First-principles data

Hf2Ge [I4/mcm, no. 140], Cr-on-Ge substitution (Cr_Ge), site fraction 1/8
functional: hybrid DFT (HSE06)
density of states within about 0.4 eV of the Fermi level: 0.386 states/eV per atom
spin polarisation near the Fermi level: 6.63 %
net spin moment of the cell: 5.497 μB
largest spin moment on one atom: 3.595 μB